ZrFeS₂ (Pmma, #51)
functional: DFT (r2SCAN)
remark: not the ground state
unit cell volume: 133.3 Å³
number of formula units Z: 2

Mn2AsSe (I41/amd)
functional: DFT (r2SCAN)
conventional cell volume (Z = 4): 304.3 Å³
volume per atom: 19.02 Å³

Ba₂TiSnO₆ (Pmm2, #25)
functional: DFT (PBE)
conventional cell volume (Z = 1): 139.7 Å³
volume per atom: 13.97 Å³

MgCd3Sn2O8 (R-3m)
functional: DFT (PBEsol)
unit cell volume (hexagonal axes): 554.4 Å³
number of formula units Z: 3

CoNiSi₂As₂ (R3m, #160)
functional: DFT (LDA)
cell volume (hexagonal axes, 18 atoms): 251.5 Å³

Ta₄Ga₃Al (Pmm2, #25)
functional: HISS+SOC
unit cell volume: 128.9 Å³
number of formula units Z: 1

CaHf₂GeO₇ (Cmcm, #63)
functional: DFT (r2SCAN)
unit cell volume (Z = 4): 498.1 Å³
volume per atom: 11.32 Å³

pyrite-type RhS₂
functional: PET-OMAD-S (machine-learned potential)
cell volume V: 181.8 Å³
number of formula units Z: 4

LaCoPtSi₂ (P4/nmm, #129)
functional: SevenNet-l3i5 (machine-learned potential)
volume of the conventional unit cell (10 atoms): 172.4 Å³
volume per atom: 17.24 Å³

LiBeAs (P4/nmm)
functional: MACE-MPA-0 (machine-learned potential)
conventional cell volume: 86.66 Å³
number of atoms in the cell: 6

Ba3Fe2O7 (P3m1)
functional: r2SCAN+U
conventional cell volume: 204.5 Å³
number of atoms in the cell: 12

SrRh₂Bi₂ (P2₁/m, #11)
functional: DFT (r2SCAN)
volume of the conventional unit cell: 242.6 Å³
number of formula units Z: 2